At the HSE06 level, Ag2V2Te3 (space group P63/mmc) (temperature: 300) shows a share of the heat-carrying phonons' scattering that is by four-phonon collisions at 300 K by the Boltzmann equation in HSE06 of 11.6 % and a free path beyond which half of the heat is carried at 300 K by the Boltzmann equation in HSE06 of 29.2 nm.

At the HSE06 level, HfVO4 (space group P2/c) (temperature: 300) shows a share of the heat-carrying phonons' scattering that is by four-phonon collisions at 300 K by the Boltzmann equation in HSE06 of 3.4 % and a free path beyond which half of the heat is carried at 300 K by the Boltzmann equation in HSE06 of 41.2 nm.